DFT results

tetragonal ZnY2Pd3 [P4/mmm], in the MgY2Pd3 lattice
functional: DFT-PBEsol
calculated E_g: 0.00 eV

rhombohedral SrSnF6 [R-3]
functional: DFT-PBEsol
min. optical phonon freq. at Γ (imag. as negative): 32.32 1/cm
mean electronic dielectric constant ε_∞: 1.899
direction-averaged n(0): 1.378
birefringence Δn (n_e − n_o): 0.001

orthorhombic Mn4NiBiTe [Ima2]
functional: DFT-r2SCAN
ΔE_f: -0.17 eV per atom

orthorhombic CaYCu3 [Cmcm]
functional: DFT-r2SCAN
perceptual lightness L*: 84
a* coordinate in CIELAB color space: 4
b* (CIELAB color): 15
C* value in CIELAB color space: 15

ThCr2Si2-type TlCo2S2 [I4/mmm]
functional: DFT-r2SCAN
elastic tensor component C11: 110 GPa
elastic tensor component C12: 27.5 GPa
elastic tensor component C13: 34.7 GPa
elastic tensor component C33: 75.7 GPa
elastic tensor component C44: 19.7 GPa
elastic tensor component C66: 30.6 GPa

orthorhombic Hf3Cu8 [Pnma]
functional: DFT-r2SCAN
imaginary part of the interband dielectric function at 3 eV: 12
imaginary part of the interband dielectric function at 5 eV: 6.8

tetragonal DyRh2Si2 [I4/mmm]
functional: DFT-r2SCAN
unscreened plasma frequency: 4.4 eV
square root of the mean-square Fermi velocity: 0.52 ×10⁶ m/s
logarithmic average phonon frequency ω_log: 22 meV
λ-weighted rms phonon frequency √⟨ω²⟩: 30 meV
λ⟨(ħω)²⟩: 310 meV²
phonon energy at which the cumulative electron-phonon coupling λ(ω) reaches half its total: 20 meV

tetragonal FeCoNi2 [P4/mmm]
functional: DFT-r2SCAN
bulk elastic modulus: 210 GPa

orthorhombic Ca2ZnRhO5 [Cmc2_1]
functional: DFT-HSE06
calculated smallest direct band-gap energy E_g,dir: 1.33 eV

monoclinic Rb2VSe5 [C2]
functional: r2SCAN+rVV10
E_hull: 56 meV/atom
cohesive energy: 3.42 eV per atom
crystal density: 3.99 g cm⁻³

triclinic Li7Ta5O16 [P1], without spin polarization
functional: r2SCAN+U
calculated smallest direct band-gap energy E_g,dir: 2.80 eV

BaP3 [C2/m], at 300 K
functional: DFT-r2SCAN
third-order force as a percentage of the second-order force for classical thermal displacements: 18
percent of heat-carrying phonon scattering due to four-phonon processes: 8
percent of lattice heat conduction due to interband phonon tunneling: 2

costibite (CoSbS)
functional: r2SCAN with spin–orbit coupling
remark: The undoped crystal's own electrons and holes change the coefficient by 10 μV/K or more up to 10²⁰ per cm³ at 300 K, up to 10²⁰ at 600 K and up to 10²⁰ at 900 K, and the second set's often at heavier doping and lower temperature too. Those values, of which some even have their sign reversed, hang on the overlap, and on giving electrons and holes the same relaxation time. r2SCAN can close a real gap. HSE06 gives these bands a gap of 0.58 eV
intrinsic electrical conductivity in the a direction divided by the relaxation time at 300 K: 4.6 ×10¹⁸ per Ω m s
intrinsic electrical conductivity in the a direction divided by the relaxation time at 600 K: 9.9 ×10¹⁸ per Ω m s
intrinsic electrical conductivity in the a direction divided by the relaxation time at 900 K: 17 ×10¹⁸ per Ω m s
intrinsic electrical conductivity in the b direction divided by the relaxation time at 300 K: 2.3 ×10¹⁸ per Ω m s
intrinsic electrical conductivity in the b direction divided by the relaxation time at 600 K: 4.5 ×10¹⁸ per Ω m s
intrinsic electrical conductivity in the b direction divided by the relaxation time at 900 K: 7.3 ×10¹⁸ per Ω m s

CsPaSe3 [Pm-3m]
functional: DFT-HSE06
calculated smallest direct band-gap energy E_g,dir: 1.58 eV
calculated SOC-corrected band gap: 1.25 eV
calculated minimum direct band gap with spin-orbit coupling: 1.25 eV

hexagonal Tb2Ni12P7 [P-6]
functional: DFT-r2SCAN
NN Ni–P separation: 2.13 Å
NN Tb–P separation: 2.86 Å

monoclinic Zn7Sb2O12 [C2/c]
functional: DFT-r2SCAN
average QTAIM charge of Zn: 1.35 e
average QTAIM charge of Sb: 3.01 e
average QTAIM charge of O: -1.29 e